DFT results

Formula & Space group & Method & Scandium 3d occupation number per atom & Occupied Sc 3d band center relative to the Fermi level [eV] & Zirconium 4d occupation number per atom & Occupied Zr 4d band center relative to the Fermi level [eV] \\
\hline
Zr4Sc & I4/m, #87 & DFT-r2SCAN & 1.7 & -1.21 & 3.2 & -1.30 \\